Formula  Space group  Case  Theory  Enthalpy of solution of Cu [eV]  E_sol(Cu) at the solubility limit [eV]  Cu-induced volume change per dopant atom [Å3]  Excess of the dissolution enthalpy at saturation over its element-referenced value [eV]
Hf4TiN4  I4/m  dilute Cu solute  r²SCAN  2.42  2.64  1.2  0.21
Co4GeB  Pnma  dilute Cu solute  r²SCAN  0.28  0.28  0.9  0.00